DFT results

* OsGe2 (C2/m): DFT-r2SCAN ε_2 at 3 eV excluding the intraband (Drude) term 18, ε_2 at 5 eV excluding the intraband (Drude) term 19
* Hf2Ni3AuAl2 (P3m1): DFT-r2SCAN ε_2 at 0.5 eV excluding the intraband (Drude) term 19, ε_2 at 0.75 eV excluding the intraband (Drude) term 24, ε_2 at 1 eV excluding the intraband (Drude) term 38, ε_2 at 1.25 eV excluding the intraband (Drude) term 23, ε_2 at 1.5 eV excluding the intraband (Drude) term 17, ε_2 at 2 eV excluding the intraband (Drude) term 11
* VW8Mo4 (R-3m): DFT-r2SCAN ε_2 at 3 eV excluding the intraband (Drude) term 23, ε_2 at 5 eV excluding the intraband (Drude) term 24
* Cu2LaAs2O4Se2 (C2/m): DFT-r2SCAN ε_2 at 3 eV excluding the intraband (Drude) term 3.8, ε_2 at 5 eV excluding the intraband (Drude) term 4.9
* ScZn17Al (R3m): DFT-r2SCAN ε_2 at 0.5 eV excluding the intraband (Drude) term 143, ε_2 at 0.75 eV excluding the intraband (Drude) term 104, ε_2 at 1 eV excluding the intraband (Drude) term 73, ε_2 at 1.25 eV excluding the intraband (Drude) term 44, ε_2 at 1.5 eV excluding the intraband (Drude) term 43, ε_2 at 2 eV excluding the intraband (Drude) term 37
* Hf3Si (Pm-3m): DFT-r2SCAN ε_2 at 3 eV excluding the intraband (Drude) term 15, ε_2 at 5 eV excluding the intraband (Drude) term 11
* Zn2Ga5Al2 (Ima2): DFT-r2SCAN ε_2 at 0.5 eV excluding the intraband (Drude) term 236, ε_2 at 0.75 eV excluding the intraband (Drude) term 121, ε_2 at 1 eV excluding the intraband (Drude) term 90, ε_2 at 1.25 eV excluding the intraband (Drude) term 66, ε_2 at 1.5 eV excluding the intraband (Drude) term 55, ε_2 at 2 eV excluding the intraband (Drude) term 33
* C14 Be2Fe (P6_3/mmc): DFT-r2SCAN ε_2 at 3 eV excluding the intraband (Drude) term 16, ε_2 at 5 eV excluding the intraband (Drude) term 6.9
* Sn6Au4K (Fddd): DFT-r2SCAN ε_2 at 3 eV excluding the intraband (Drude) term 13, ε_2 at 5 eV excluding the intraband (Drude) term 4.9
* Al2AuTi3 (P4/mmm): DFT-r2SCAN ε_2 at 0.5 eV excluding the intraband (Drude) term 47, ε_2 at 0.75 eV excluding the intraband (Drude) term 37, ε_2 at 1 eV excluding the intraband (Drude) term 29, ε_2 at 1.25 eV excluding the intraband (Drude) term 28, ε_2 at 1.5 eV excluding the intraband (Drude) term 26, ε_2 at 2 eV excluding the intraband (Drude) term 18
* Sn2Pd8Hf (C2/m): DFT-r2SCAN ε_2 at 3 eV excluding the intraband (Drude) term 14, ε_2 at 5 eV excluding the intraband (Drude) term 7.6
* GaZr4S8 (R-3m): r2SCAN+rVV10 ε_2 at 0.5 eV excluding the intraband (Drude) term 12, ε_2 at 0.75 eV excluding the intraband (Drude) term 4.7, ε_2 at 1 eV excluding the intraband (Drude) term 2.6, ε_2 at 1.25 eV excluding the intraband (Drude) term 2.8, ε_2 at 1.5 eV excluding the intraband (Drude) term 3.0, ε_2 at 2 eV excluding the intraband (Drude) term 3.6
* AlAuSc (P-62c): DFT-r2SCAN ε_2 at 3 eV excluding the intraband (Drude) term 11, ε_2 at 5 eV excluding the intraband (Drude) term 6.7
* IrZr3S (Cmcm): DFT-r2SCAN ε_2 at 3 eV excluding the intraband (Drude) term 11, ε_2 at 5 eV excluding the intraband (Drude) term 9.3
* AlW3Ta4 (Pmmm): DFT-r2SCAN ε_2 at 0.5 eV excluding the intraband (Drude) term 57, ε_2 at 0.75 eV excluding the intraband (Drude) term 41, ε_2 at 1 eV excluding the intraband (Drude) term 33, ε_2 at 1.25 eV excluding the intraband (Drude) term 34, ε_2 at 1.5 eV excluding the intraband (Drude) term 38, ε_2 at 2 eV excluding the intraband (Drude) term 32
* GaMg3Sr4 (P4/mmm): DFT-r2SCAN ε_2 at 3 eV excluding the intraband (Drude) term 5.2, ε_2 at 5 eV excluding the intraband (Drude) term 1.9
* GaRh6Mo (P4/mmm): DFT-r2SCAN ε_2 at 0.5 eV excluding the intraband (Drude) term 66, ε_2 at 0.75 eV excluding the intraband (Drude) term 67, ε_2 at 1 eV excluding the intraband (Drude) term 74, ε_2 at 1.25 eV excluding the intraband (Drude) term 63, ε_2 at 1.5 eV excluding the intraband (Drude) term 59, ε_2 at 2 eV excluding the intraband (Drude) term 58
* CoV2B2 (P4/mbm): DFT-r2SCAN ε_2 at 0.5 eV excluding the intraband (Drude) term 45, ε_2 at 0.75 eV excluding the intraband (Drude) term 36, ε_2 at 1 eV excluding the intraband (Drude) term 30, ε_2 at 1.25 eV excluding the intraband (Drude) term 32, ε_2 at 1.5 eV excluding the intraband (Drude) term 32, ε_2 at 2 eV excluding the intraband (Drude) term 25
* GaPdSr (P6_3/mmc): DFT-r2SCAN ε_2 at 3 eV excluding the intraband (Drude) term 5.1, ε_2 at 5 eV excluding the intraband (Drude) term 2.5
* V-phase Ni4Nb4Si7: DFT-r2SCAN ε_2 at 3 eV excluding the intraband (Drude) term 14, ε_2 at 5 eV excluding the intraband (Drude) term 13
* La8Sb3PTe4 (R-3m): r2SCAN+rVV10 ε_2 at 3 eV excluding the intraband (Drude) term 8.2, ε_2 at 5 eV excluding the intraband (Drude) term 8.6
* In6IrSr (Pmma): DFT-r2SCAN ε_2 at 3 eV excluding the intraband (Drude) term 12, ε_2 at 5 eV excluding the intraband (Drude) term 6.1
* SrAgZn2Al (Imm2): DFT-r2SCAN ε_2 at 3 eV excluding the intraband (Drude) term 6.9, ε_2 at 5 eV excluding the intraband (Drude) term 3.6
* ZrHf3Sc2N6 (C2/m): DFT-r2SCAN ε_2 at 0.5 eV excluding the intraband (Drude) term 78, ε_2 at 0.75 eV excluding the intraband (Drude) term 24, ε_2 at 1 eV excluding the intraband (Drude) term 7.9, ε_2 at 1.25 eV excluding the intraband (Drude) term 3.5, ε_2 at 1.5 eV excluding the intraband (Drude) term 1.8, ε_2 at 2 eV excluding the intraband (Drude) term 0.68